SrCa2PbTe4 [P2/m]
functional: r²SCAN
mean distance from Te to its 6 nearest neighbours: 3.256 Å